First-principles data

With HSE12, we obtain for the (110) facet of Zr2Ti2N3 (C2/m) (9.0 Å thick film) a work function Φ of 3.02 eV.

With DFT-HSE06, we obtain for Ho(TeO3)Cl (Pnma) (remark: 4f levels left out) a calculated minimum direct band gap of 5.21 eV.

With DFT-r2SCAN, we obtain for thiospinel CuIr2S4 (Fd-3m) a ΔSC of 0.35 meV, a relative spread of the superconducting gap of 27 %, a superconducting London penetration depth of 110 nm, a coherence length in the superconducting state of 97 nm, a phonon-enhanced Sommerfeld coefficient of 13 mJ/(K² mol of formula units) and a spin-summed density of states at the Fermi energy of 0.50 per eV per atom.

With DFT-PBEsol, we obtain for the (11-20) facet of HfPo (P6_3/mmc) (3.7 Å thick film) a calculated bandgap energy of 0.00 eV.

Calculations on conduction-band electrons in Zn3Al2SeS5 (R3) with HSE06 with spin–orbit coupling yield a thermopower at 600 K for a doping level of 1e+18 cm⁻³ of -397 μV/K, a thermopower at 600 K for a doping level of 1e+19 cm⁻³ of -208 μV/K and a thermopower at 600 K for a doping level of 1e+20 cm⁻³ of -88 μV/K.

With BEEF-vdW, we obtain for ordered Sr0.5Ca0.5F2 (P4/mmm) a mean atomic volume of 15.9 Å³ per atom.

With DFT-r2SCAN, we obtain for Y2Mg2Pd3 (C2/m) a free-carrier plasma energy without interband screening of 4.22 eV, a smallest principal Drude plasma energy ħω_p of 3.87 eV, an energy of the lowest plasmon mode of 10.28 eV, a plasmonic quality factor −ε1/ε2 at 633 nm of 0.70, a solar absorptance of an opaque sample of 37 % and a visible transmittance T_vis at a film thickness of 10 nm of 40 %.

With r2SCAN shifted to the HSE06 gap, we obtain for Ge(SO4)2 (R3) a n⊥c (λ = 589 nm) of 1.69 and an index of refraction along c at a wavelength of 589 nm of 1.67.

With DFT-r2SCAN, we obtain for the (001) surface of LiSr2Si3 (Fddd) (ending in LiSi3 over 2 Sr and, on the other side, ending in 2 Sr over LiSi3) a mean surface energy γ of 1.00 J/m2 and a directionally averaged mean tensile surface stress f of -0.1 N/m.

With DFT-r2SCAN, we obtain for Y6Si2PSe3 (C2/m) an Y-4d N(EF) per eV per Y atom of 0.28, a Si-3p N(EF) per eV per Si atom of 0.098, a P-3p N(EF) per eV per P atom of 0.042 and a Se-4p N(EF) per eV per Se atom of 0.042.

Calculations on Ti2BN (Cmcm) with DFT-r2SCAN yield a C44 of 154 GPa, a C55 of 213 GPa and a C66 of 147 GPa.

With r2SCAN+SOC, we obtain for ordered Sr2PBr0.5I0.5 (R-3m) a harmonic mean of the directional hole effective masses of 0.869 m₀.

Calculations on an atomically thin sheet of Te2Se with r2SCAN+rVV10 yield a calculated bandgap energy of 0.90 eV.

With DFT-PBEsol, we obtain for BeGa2Te4 (I-4) an electron effective mass m* of 0.31 m₀.

Calculations on the (123) facet of NbCu2Au15In2 (C2/m) with DFT-r2SCAN yield a surface energy γ of 0.96 J/m2.

Calculations on Ca2Ni3Si5 (Ibam) with DFT-r2SCAN yield an imaginary part of the dielectric constant due to interband transitions at 0.5 eV of 94, an imaginary part of the dielectric constant due to interband transitions at 0.75 eV of 44, an imaginary part of the dielectric constant due to interband transitions at 1 eV of 29, an imaginary part of the dielectric constant due to interband transitions at 1.25 eV of 19, an imaginary part of the dielectric constant due to interband transitions at 1.5 eV of 16 and an imaginary part of the dielectric constant due to interband transitions at 2 eV of 11.

With DFT-r2SCAN, we obtain for CaLa8Ir4 (I4/m) a total magnetic moment per atom of 0.00 μB/atom.

Calculations on the (100) facet of Ta2SnSe4 (Imm2) (8.5 Å thick film) with DFT-r2SCAN yield a work function Φ of 4.32 eV.

With DFT-r2SCAN, we obtain for Sr6Pd3Au (P2_1/m) an average Bader volume per Sr atom of 26.9 Å³, an average Bader volume per Pd atom of 44.4 Å³ and an average Bader volume per Au atom of 45.5 Å³.

Calculations on Cr2HfS4 (C2/m) with DFT-r2SCAN (remark: metallic, and in good metals electrons carry most of the heat) yield a Pugh ratio (K/G) of 1.96, a P-wave velocity VP of 4.86 km s⁻¹, a transverse sound velocity of 2.68 km s⁻¹, a mean sound velocity vm of 2.98 km s⁻¹, a Debye temperature of 336 K and a minimum phonon thermal conductivity of 0.81 W m-1 K-1.

With DFT-r2SCAN, we obtain for ordered ZnGa0.25Al1.75 (P-3m1) a free-carrier plasma energy without interband screening of 9.99 eV, a smallest principal Drude plasma energy ħω_p of 9.79 eV, an energy of the lowest plasmon mode of 14.94 eV, a plasmonic quality factor −ε1/ε2 at 633 nm of 1.4, a solar absorptance of an opaque sample of 11 % and a visible transmittance T_vis at a film thickness of 10 nm of 8 %.

Calculations on a V_C center in C20H10F2N2O2 (P-1) (2i site, fractional coordinates 0.31, 0.57, 0.87, in equilibrium with the competing phases the host would decompose into) with r2SCAN+rVV10 with HSE06 band edges yield a defect formation energy at the valence band maximum (q = +1) of 1.16 eV, a defect formation energy at the valence band maximum (q = 0) of 0.82 eV and a defect formation energy at the valence band maximum (q = -1) of 4.93 eV.

Calculations on Li4PbCoO6 (C2) with r2SCAN+U yield an energy above the ground-state hull of 30 meV atom⁻¹, a density of 5.65 g/cm^3 and a ΔHf (incl. SOC) of -1.620 eV atom⁻¹.

With r2SCAN+rVV10, we obtain for the CaNb2O4(010) (Pbcm)/WSe2(0001) (P6_3/mmc) interface a work of separation per unit area of 0.730 J/m2, a shortest film–substrate distance of 2.93 angstrom and an interface dipole potential of -1.65 eV.